Simulation summary

Task: estimate the r²SCAN result for orthorhombic Y2W3O12.
Answer: average net Bader charge per Y atom 2.37 e, average net Bader charge per W atom 3.00 e and average net Bader charge per O atom -1.14 e

Task: estimate the r²SCAN result for Ag6GaSn (P4/mmm, #123).
Answer: average net Bader charge per Ag atom -0.09 e, average net Bader charge per Ga atom 0.25 e and average net Bader charge per Sn atom 0.26 e